First-principles data

* MgAl2S4 (space group Pnma): r2SCAN meta-GGA total magnetization per formula unit 0.00 Bohr magnetons